{"formula": "Sn2Te3", "sg": "Pnma", "xc": "HSEsol", "unit-cell volume (Z = 4) [Å³]": 629.2}